Simulation summary

## MnAl in Pm-3m, spins tetrahedral
PBEsol results
unit-cell edge length a: 2.928 Å
theoretical density: 5.421 g/cm³
average nearest-neighbor distance ⟨dNN⟩: 2.535 Å
expt.: MnAl (CsCl type, Pm-3m): a = 2.98 Å; MnAl (τ (L1_0), P4/mmm): density = 5.2 g/cm³

## rhombohedral Pb3Si13 in #160, uniaxial strain ∥ [0001]: +3%
r2SCAN results
unit-cell edge length a: 3.997 Å
c: 82.05 Å
theoretical density: 4.329 g/cm³
average nearest-neighbor distance ⟨dNN⟩: 2.426 Å
minimum first-shell coordination distance d_min of Pb: 2.582 Å
d_max from Pb to its first coordination shell: 2.728 Å

## Ti3S3Se2Te in R3, at 0.5 GPa
r2SCAN+D3(BJ) results
unit-cell edge length a: 6.049 Å
c: 18.04 Å
theoretical density: 4.578 g/cm³
average nearest-neighbor distance ⟨dNN⟩: 2.471 Å
minimum first-shell coordination distance d_min of Se: 2.562 Å
d_max from Se to its first coordination shell: 2.562 Å

## monoclinic Ag2MnF6 in #12, Ag-site Pb (Pb_Ag), site fraction 1/6
PBEsol results
unit-cell edge length a: 5.429 Å
unit cell dimension b: 9.372 Å
c: 4.898 Å
doped-site bond distance d_avg, averaged over the 6 nearest neighbours: 2.437 Å
volumetric strain based on volume per atom: 2.721 %

## monoclinic Hf2GeSiO8 in #5
r2SCAN results
unit-cell edge length a: 6.760 Å
unit cell dimension b: 10.45 Å
c: 4.780 Å

## Na3TeF in Pm-3m, S substituting for Te, 1 in 8
r2SCAN results
unit-cell edge length a: 4.627 Å
doped-site bond distance d_avg, averaged over the 12 nearest neighbours: 3.194 Å
volumetric strain based on volume per atom: -2.110 %

## monoclinic BaCdTiSe4 in #11, (100) in-plane biaxial strain of +2%
r2SCAN results
unit-cell edge length a: 6.340 Å
unit cell dimension b: 7.699 Å
c: 8.951 Å
theoretical density: 4.829 g/cm³
average nearest-neighbor distance ⟨dNN⟩: 2.556 Å
minimum first-shell coordination distance d_min of Ti: 2.387 Å

## monoclinic Ba4TeSI2 in #10
r2SCAN results
unit-cell edge length a: 8.358 Å
unit cell dimension b: 4.788 Å
c: 8.554 Å
theoretical density: 4.931 g/cm³
average nearest-neighbor distance ⟨dNN⟩: 3.314 Å

## glaserite-type Rb3NaRu2O8
r2SCAN results
unit-cell edge length a: 6.053 Å
c: 7.912 Å

## CrBr3 in R-3
vdW-DF-cx results
unit-cell edge length a: 6.299 Å
c: 18.304 Å
expt.: a = 6.308, c = 18.35 Å (hexagonal axes)

## hexagonal TiAl in #187
r2SCAN results
unit-cell edge length a: 2.870 Å
c: 4.627 Å
theoretical density: 3.766 g/cm³
average nearest-neighbor distance ⟨dNN⟩: 2.846 Å
expt.: TiAl (γ, P4/mmm): density = 3.83 g/cm³

## geikielite (MgTiO3) in R-3, Ga substituting for Mg, 1 in 8
r2SCAN results
unit-cell edge length a: 5.052 Å
c: 13.85 Å
doped-site bond distance d_avg, averaged over the 6 nearest neighbours: 2.025 Å
volumetric strain based on volume per atom: -0.304 %